Calculated properties

Bi1 Tl2 (P-62m, #189); r²SCAN; density ρ 10.27 g/cc; signed distance to the hull of all other phases (positive above) 28 meV/atom; cohesive energy (E_coh) 2.14 eV per atom; electronic density of states at the Fermi level N(EF) 0.37 per eV per atom
Ge1 In1 Li1 S4 (I-4, #82); r²SCAN+rVV10; density ρ 3.43 g/cc; signed distance to the hull of all other phases (positive above) 6 meV/atom; cohesive energy (E_coh) 3.76 eV per atom
B2 O5 Pb2 (P-1, #2); r²SCAN; density ρ 6.71 g/cc; signed distance to the hull of all other phases (positive above) 29 meV/atom; cohesive energy (E_coh) 5.61 eV per atom
MoBS3 (P-3m1); r²SCAN+rVV10; density ρ 4.02 g/cc; cohesive energy (E_coh) 5.08 eV per atom
barium disilicide (BaSi2) (P4_332, #212); r²SCAN; density ρ 4.21 g/cc; signed distance to the hull of all other phases (positive above) 22 meV/atom [expt.: BaSi2 (orthorhombic BaSi2 type, Pnma): density 3.68 g/cm³]
C1 Nb1 Ti1 (Cmmm, #65); r²SCAN; density ρ 6.19 g/cc; cohesive energy (E_coh) 6.89 eV per atom; electronic density of states at the Fermi level N(EF) 0.45 per eV per atom
RhBe4Ge (F-43m); r²SCAN; density ρ 5.97 g/cc; signed distance to the hull of all other phases (positive above) 112 meV/atom; cohesive energy (E_coh) 4.33 eV per atom; electronic density of states at the Fermi level N(EF) 0.17 per eV per atom
sodium triborate (NaB3O5) (P2_1, #4); r²SCAN; density ρ 2.60 g/cc; signed distance to the hull of all other phases (positive above) 29 meV/atom; cohesive energy (E_coh) 6.29 eV per atom [expt.: (Na2O)0.25(B2O3)0.75 (alloy, amorphous): density 2.266 g/cm³ (annealed glass, batch composition, Archimedes in kerosene)]
Cs2 Ni1 Sb2 (Immm, #71); r²SCAN; density ρ 4.88 g/cc; signed distance to the hull of all other phases (positive above) 93 meV/atom; cohesive energy (E_coh) 2.62 eV per atom; electronic density of states at the Fermi level N(EF) 0.30 per eV per atom
Cl31 Cs7 Th6 (R-3, #148); r²SCAN; density ρ 4.23 g/cc; signed distance to the hull of all other phases (positive above) 33 meV/atom; cohesive energy (E_coh) 4.30 eV per atom
F7 I1 Sb1 Ta1 (P2_1, #4); r²SCAN+rVV10; density ρ 4.99 g/cc; signed distance to the hull of all other phases (positive above) 33 meV/atom; cohesive energy (E_coh) 4.66 eV per atom
La2AuZn2Si (P-6m2); r²SCAN; density ρ 7.47 g/cc; signed distance to the hull of all other phases (positive above) 66 meV/atom; cohesive energy (E_coh) 3.81 eV per atom; electronic density of states at the Fermi level N(EF) 0.55 per eV per atom